Simulation summary

1. Zn₂SeS [I4̄2d, tetragonal], shells: S 3p Se 4p: PBEsol-1/2 on S 3p and Se 4p excess of the least direct gap over the band gap in PBEsol-1/2 on S 3p and Se 4p 0.00 eV